r2SCAN+rVV10 gives the ThRh3 (110) (Pm-3m)/CaS (100) (Fm-3m) interface, lattice match 2 a shortest distance across the interface of 2.33 Å and an interface dipole Δ of 1.28 eV.
r2SCAN+U+rVV10 shifted to the HSE06 gap predicts that TlMgTiCl6 (space group Cc) has a static refractive index n(0) of 1.82, a high-frequency relative permittivity of 3.30, an index of refraction at 589 nm of 1.86, a long-wavelength birefringence of 0.024, a birefringence at 589 nm of 0.030 and a lowest photon energy with direct absorption coefficient α_dir ≥ 1 μm⁻¹ of 2.85 eV.
r2SCAN+U gives V6CuO15 (space group P1) an average Cu Bader charge of 1.08 e, an average V Bader charge of 2.29 e and an average O Bader charge of -0.99 e.
DFT-PBEsol gives the point defect Hg(B) in Zn2RbBO3Cl2 (space group R32) (substituted fraction x = 1/4) a net spin magnetic moment per cell of 1 Bohr magnetons and a largest atomic spin magnetic moment of 0.398 Bohr magnetons.
r2SCAN+rVV10 gives C17H15N3S2 (space group P-1) a formation energy relative to the convex hull of 219 meV atom⁻¹, a cohesive energy per atom of 5.02 eV per atom and a ρ_calc of 1.47 g/cm3.
DFT (r2SCAN) gives Pd6Gd2Si (space group R-3m) an ωp of 4.23 eV, an rms band velocity at the Fermi level of 6.20 ×10⁵ m/s, a resistivity–mean free path product (ρλ) of 18.2 ×10⁻¹⁶ Ω m², a min. plasma freq. of 3.46 eV, a highest plasma frequency ωp in any direction of 5.45 eV and a best-axis ρλ of 11.8 ×10⁻¹⁶ Ω m².
r2SCAN+U predicts that CrCaKO4 (space group P2_1/m) has a me* along b of 3.0 mₑ, an electron effective mass along a direction 2° from [100] of 3.7 mₑ and a conduction-band effective mass at 2° from the normal to the (001) plane of 19 mₑ.
DFT (r2SCAN) gives Ho2O2Se (space group P-3m1) an rms vibrational amplitude of holmium along a single axis at T = 0 K of 0.030 Å, an rms vibrational amplitude of oxygen along a single axis at T = 0 K of 0.053 Å and an rms vibrational amplitude of selenium along a single axis at T = 0 K of 0.038 Å.
HSEsol gives Pd8CuCs15I16Cl32 (space group Cm) an E_f of -1.18 eV per atom.
HSE06 + SOC predicts that electrons in C10H16O10Zn (space group P-1) has a max. power factor/τ (T = 300 K) of 7.3 ×10¹⁰ W/(m K² s), a max. power factor/τ (T = 600 K) of 13 ×10¹⁰ W/(m K² s) and a max. power factor/τ (T = 900 K) of 16 ×10¹⁰ W/(m K² s).
r2SCAN+U predicts that Ti4CrLaBa4O15 (space group Cmmm) has a largest on-site spin moment (sphere-integrated) of 2.37 Bohr magnetons.
DFT (r2SCAN) gives IrRh6Fe (space group P4/mmm) a (ρλ)_max (worst transport axis) of 9.33 ×10⁻¹⁶ Ω m².
r2SCAN+rVV10 gives CsKThBr6 (space group P-31c) a m* of holes parallel to the (001) plane of 17 mₑ and a hole effective mass along the c axis of 6.5 mₑ.
r2SCAN+rVV10 predicts that TaSeS (space group P-3m1) has a 11 component of the elastic stiffness tensor in Voigt notation of 186 GPa, a 12 component of the elastic stiffness tensor in Voigt notation of 58.2 GPa, a 13 component of the elastic stiffness tensor in Voigt notation of 8.7 GPa, a 33 component of the elastic stiffness tensor in Voigt notation of 43.8 GPa, a 44 component of the elastic stiffness tensor in Voigt notation of 10.7 GPa and a 14 component of the elastic stiffness tensor in Voigt notation of -0.5 GPa.
DFT (r2SCAN) predicts that Sr6ScGaB6O18 (31-42) (space group R-3) (terminated by SrO (out of Sr2B3O4) over a half layer of O, a half layer of O, SrB3O3 (out of Sr2B3O4) and SrO) has a specific surface energy of 1.19 J/m².
DFT (r2SCAN) gives the (0001) surface of YNb3S6 (space group P63/mcm) (ending in half a plane of Y over 3 S) an onset of empty surface states below the bulk CB edge of 0.53 eV and a direction-averaged surface stress (tensile positive) of -0.1 N/m.
HSE06 with spin-orbit coupling where it matters, over all directions predicts that SnSr2O4 (space group P4_2/ncm) has an electron effective mass m* of 0.39 mₑ.
DFT (r2SCAN) gives Ru2Cr (001) (space group C2/m) (d_slab = 18.1 Å) (remark: doubtful: the run may have ended in a false, metastable or unconverged electronic or spin state) a work function of 4.93 eV.
DFT (r2SCAN) predicts that YO2 (space group Immm) has a wavenumber of the lowest-lying optical phonon at the Brillouin zone centre (negative if imaginary) of 101.4 cm⁻¹, a lattice thermal conductivity (κxx + κyy + κzz)/3 at 300 K of 8.751 W/(m·K) and a direction-averaged lattice contribution to the thermal conductivity at 300 K with every element isotopically pure of 8.762 W/(m·K).
phonons at Γ and the response to a field (r2SCAN) gives CuBTe2 (space group I-42d) (temperature: 900, bands: hse06, carriers: electrons, doping: 19) an AMSET input static dielectric constant ε0 of 11.5 and an effective polar optical phonon energy ħω_po of 37 meV.
DFT (r2SCAN) gives GaScO3 (space group C2/c) (at a temperature of 300 K) a wavenumber below which vibrational modes carry 50% of the heat current of 72 cm⁻¹ and a wavenumber below which vibrational modes carry 90% of the heat current of 188 cm⁻¹.
DFT (r2SCAN) predicts that Pt2La5As (space group I4/mcm) has a free-carrier plasma energy without interband screening of 2.16 eV, a smallest principal value of unscreened ħω_p of 1.44 eV, a lowest plasmon frequency of 10.94 eV, a plasmonic FOM (−Re ε/Im ε) at 633 nm of 0.50, a solar absorptance of an opaque sample of 42 % and a daylight transmittance of a 10 nm film of 43 %.
DFT (r2SCAN) predicts that Ni2P (space group P-62m) has an εd of occupied Ni states of -2.71 eV.
DFT (r2SCAN) gives the 119Sn Mössbauer spectrum of SnPd9Sc2 (space group P4/mmm) a Sn isomer shift relative to CaSnO3 or SnO2 of 1.73 mm/s, a Sn Mössbauer ΔEQ of 0.01 mm/s, an EFG tensor eigenvalue Vzz for Sn of -0.076 ×10²¹ V/m² and an EFG asymmetry parameter η at the Sn site of 0.00.